First-principles data

Crystal & Symmetry & System & Theory & Remark & Result \\
\hline
HfSiO$_4$ & P$\bar{4}$2$_1$m & - & HSE06+BSE & - & ground-state direct-exciton binding energy 0.706 eV; refractive index at 589 nm including excitonic effects 2.009 \\
zincblende BN & - & mercury at the boron position (Hg$_\text{B}$) & the study of a defect (r²SCAN, against HSE06's band edges) & - & formation energy of the defect with the Fermi level at mid-gap, under growth conditions that favour it 12.97 eV \\
ordered PbS$_{0.25}$Se$_{0.25}$Te$_{0.5}$ & R3m & - & MACE-MPA-0 (machine-learned potential) & without LO-TO splitting & maximum zone-center phonon frequency (no LO-TO splitting) 211 1/cm \\
Ni$_5$MnSi & P4/mmm & - & DFT-r2SCAN & - & shortest Ni–Si distance 2.26 Å; shortest Mn–Ni distance 2.52 Å; first-neighbor distance r(Ni–Ni) 2.52 Å \\
CuMg$_3$Ca$_4$ & P4/mmm & - & DFT-r2SCAN & - & wavelength of the dip in reflectivity 520 nm; reflectance at the dip 55 % \\
Hf$_2$ScKO$_6$ & Imm2 & - & SevenNet-0 (machine-learned potential) & without LO-TO splitting & maximum zone-center phonon frequency (no LO-TO splitting) 778 1/cm \\
C2/c Y2SiO5(20-1) on P63/mmc WSe2(0001) & - & - & r²SCAN+rVV10 with HSE06 band edges & - & valence band discontinuity ΔE$_v$ (positive if higher in Y$_2$SiO$_5$) -2.12 eV; conduction band discontinuity ΔE$_c$ (positive if higher in Y$_2$SiO$_5$) 3.02 eV \\
CeBa$_2$Li$_2$S$_5$ & C2/m & - & DFT-r2SCAN & - & formation energy -2.09 eV per atom \\
ScGeSe$_3$ & Cmc2$_1$ & - & HSE06 + spin-orbit coupling & - & intrinsic Seebeck coefficient along the a axis at 300 K 4 μV/K; intrinsic Seebeck coefficient along the a axis at 600 K 6 μV/K; intrinsic Seebeck coefficient along the a axis at 900 K 6 μV/K; S$_b$ (undoped, 300 K) 10 μV/K; S$_b$ (undoped, 600 K) 18 μV/K; S$_b$ (undoped, 900 K) 27 μV/K \\
CoCeGe$_2$ & Cmcm & - & DFT-r2SCAN & - & shortest Co–Ge distance 2.30 Å; shortest Ce–Ge distance 3.14 Å \\
Mg2CoZn3 & R-3m & - & DFT-r2SCAN & - & mean atomic volume 15.1 Å^3/atom \\
Fe5O2F8 & P21/c & - & r²SCAN+U & - & b-axis hole effective mass 19 m_e; m$_h$* (∥ c) 50 m_e \\